Computed values

## GaSiO$_{3}$ (space group #162), holes
HSE06 + spin-orbit coupling results
largest ratio of power factor to scattering time at room temperature with a thermopower of at least 100 μV/K in magnitude: 5.0 ×10¹⁰ W/(m K² s)
largest ratio of power factor to scattering time at 600 K with a thermopower of at least 100 μV/K in magnitude: 27 ×10¹⁰ W/(m K² s)

## BaGaAlSe$_{4}$ (space group #125), electrons
r²SCAN + spin-orbit coupling results
largest ratio of power factor to scattering time at room temperature with a thermopower of at least 100 μV/K in magnitude: 2.5 ×10¹⁰ W/(m K² s)
largest ratio of power factor to scattering time at 600 K with a thermopower of at least 100 μV/K in magnitude: 7.4 ×10¹⁰ W/(m K² s)
largest ratio of power factor to scattering time at 900 K with a thermopower of at least 100 μV/K in magnitude: 19 ×10¹⁰ W/(m K² s)

## ZnGaAlTe$_{4}$ (space group #82), electrons
HSE06 + spin-orbit coupling results
largest ratio of power factor to scattering time at room temperature with a thermopower of at least 100 μV/K in magnitude: 2.4 ×10¹⁰ W/(m K² s)
largest ratio of power factor to scattering time at 600 K with a thermopower of at least 100 μV/K in magnitude: 11 ×10¹⁰ W/(m K² s)

## BaSmCuS$_{3}$ (space group #63), electrons
r²SCAN + spin-orbit coupling results
maximum S²σ/τ at room temperature: 3.8 ×10¹⁰ W/(m K² s)
maximum S²σ/τ at 600 K: 11 ×10¹⁰ W/(m K² s)
maximum S²σ/τ at 900 K: 19 ×10¹⁰ W/(m K² s)

## Zn$_{2}$Al$_{2}$S$_{5}$ (space group #4), holes
HSE06 + spin-orbit coupling results
maximum S²σ/τ at room temperature: 6.6 ×10¹⁰ W/(m K² s)
maximum S²σ/τ at 600 K: 16 ×10¹⁰ W/(m K² s)
maximum S²σ/τ at 900 K: 22 ×10¹⁰ W/(m K² s)

## ordered Cd$_{0.5}$Zn$_{0.5}$Se (space group #31), holes
HSE06 + spin-orbit coupling results
largest ratio of power factor to scattering time at room temperature with a thermopower of at least 100 μV/K in magnitude: 4.1 ×10¹⁰ W/(m K² s)

## CaAs2 (space group P21/m), electrons
r²SCAN + spin-orbit coupling results
remark: The undoped crystal's own electrons and holes change the coefficient by 10 μV/K or more up to 10¹⁹ per cm³ at 300 K, up to 10²⁰ at 600 K and up to 10²⁰ at 900 K, and the second set's often at heavier doping and lower temperature too. Those values hang on the overlap, and on giving electrons and holes the same relaxation time. r2SCAN can close a real gap
largest ratio of power factor to scattering time at 600 K with a thermopower of at least 100 μV/K in magnitude: 39 ×10¹⁰ W/(m K² s)

## CdIn$_{4}$As$_{4}$Se (space group #160), holes
HSE06 + spin-orbit coupling results
maximum S²σ/τ at room temperature: 4.2 ×10¹⁰ W/(m K² s)
maximum S²σ/τ at 600 K: 13 ×10¹⁰ W/(m K² s)

## Y$_{2}$TeO$_{6}$ (space group #19), electrons
HSE06 + spin-orbit coupling results
maximum S²σ/τ at room temperature: 3.0 ×10¹⁰ W/(m K² s)
maximum S²σ/τ at 600 K: 7.7 ×10¹⁰ W/(m K² s)
maximum S²σ/τ at 900 K: 12 ×10¹⁰ W/(m K² s)

## anti-Ruddlesden–Popper Ba4As2O (space group I4/mmm), holes
HSE06 + spin-orbit coupling results
largest ratio of power factor to scattering time at room temperature with a thermopower of at least 100 μV/K in magnitude: 3.4 ×10¹⁰ W/(m K² s)

## sodium metagermanate (Na$_{2}$GeO$_{3}$) (space group #36), electrons
r²SCAN + spin-orbit coupling results
maximum S²σ/τ at room temperature: 2.7 ×10¹⁰ W/(m K² s)
maximum S²σ/τ at 600 K: 7.6 ×10¹⁰ W/(m K² s)
maximum S²σ/τ at 900 K: 14 ×10¹⁰ W/(m K² s)

## ScTaCo2Sb2 (space group Pmn21), holes
r²SCAN + spin-orbit coupling results
remark: The undoped crystal's own electrons and holes change the coefficient by 10 μV/K or more up to 10¹⁹ per cm³ at 900 K, and the second set's often at heavier doping and lower temperature too. Those values hang on the gap, and on giving electrons and holes the same relaxation time. HSE06 gives these bands a gap of 1.21 eV
maximum S²σ/τ at room temperature: 6.3 ×10¹⁰ W/(m K² s)
maximum S²σ/τ at 600 K: 18 ×10¹⁰ W/(m K² s)
maximum S²σ/τ at 900 K: 32 ×10¹⁰ W/(m K² s)